crystal  space group  system  method  remark  result
AlCoFeB2  Amm2  -  r²SCAN with spin–orbit coupling  -  magnetic hardness parameter √(K/(μ₀M_s²)) 1.15; BH_max limit 64 kJ/m³; spin magnetization μ₀M 0.57 T
SrVO3  P-1  at 300 K  r²SCAN+U  -  median mean free path of heat-carrying phonons 8.3 nm; median v_g (heat carriers) 2.6 km/s; median phonon scattering time for heat-carrying modes 3.0 ps
CrYLaN4  P21/m  hole-type charge carriers  r²SCAN with spin–orbit coupling  -  maximum power factor divided by relaxation time at 300 K 9.2 ×10¹⁰ W/(m K² s); maximum power factor divided by relaxation time at 600 K 17 ×10¹⁰ W/(m K² s); maximum power factor divided by relaxation time at 900 K 21 ×10¹⁰ W/(m K² s)
Ba3SiO  Imma  n-type carriers  HSE06 with spin–orbit coupling  -  S (900 K, doping 1e+18 cm⁻³) -40 uV/K; S (900 K, doping 1e+19 cm⁻³) -223 uV/K; S (900 K, doping 1e+20 cm⁻³) -206 uV/K
ordered Sn0.125Si0.875  P-4m2  -  GFN1-xTB (tight binding)  -  average volume per atom 23.0 Å³ per atom
GaTlBr4  P21/c  -  r²SCAN+rVV10  -  m_h* (3° from a*) 3.1 mₑ; hole effective mass at 3° from the c axis 4.4 mₑ; hole effective mass along the b axis 4.5 mₑ
B2NP  Pmc21  (110) face, 10.0 Å film  SCAN  -  calculated E_g (direct) 1.589 eV
tungsten aluminum boride MAB phase  -  -  r2SCAN meta-GGA  -  crystallographic density D_x 10.64 g/cm^3; energy relative to competing phases -20 meV/atom; atomization energy per atom 6.24 eV per atom; DOS at E_F 0.19 per eV per atom
La4As2O3S6  Iba2  (110) surface, ending in S over As and S, from the bulk band edges  r2SCAN meta-GGA  -  valence band maximum below the vacuum level 5.65 eV
Pt2Fe2V  C2/m  -  SevenNet-l3i5 (machine-learned potential)  doubtful: it relaxed to a cell whose proportions differ from the given one's by over 8%  polycrystalline shear modulus in the Voigt-Reuss-Hill approximation 49.14 GPa; polycrystalline Young's modulus (Hill) 136.8 GPa; VRH Poisson's ratio 0.393; longitudinal wave velocity of the polycrystalline aggregate 4.465 km/s; isotropic aggregate V_S 1.878 km/s; Debye temperature from elastic constants 267.7 K
Mo8Ta3  C2/m  (100) face, 11.3 Å film  r2SCAN meta-GGA  -  calculated energy gap 0.00 eV
stannite-type silver zinc tin sulfide  -  Al atom occupying a Zn lattice site  HSE06 hybrid DFT  -  (1+/0) thermodynamic transition level above the valence band edge 1.32 eV; (1+/0) thermodynamic transition level below the conduction band edge 0.02 eV
alpha-LiSiON  -  -  AFQMC on cohesion (against r²SCAN)  -  ΔE_coh (AFQMC − DFT) 0.06 eV per atom
monolayer WSSe (S side down) on a TaN(100) electrode  -  -  r²SCAN+rVV10  -  rigid work of separation 1.440 J/m^2; monolayer–substrate separation 2.657 Å; contact work function 3.124 eV; E_vac(with sheet) − E_vac(without sheet) 0.720 eV
SrCaGe2N4  I-4  -  r2SCAN meta-GGA  -  ε_s 14.6
HfNbSi2C4  P3m1  -0.75% biaxial strain in the (0001) plane  r2SCAN meta-GGA  -  lowest ω_opt(Γ) (< 0 if imaginary) 52.91 1/cm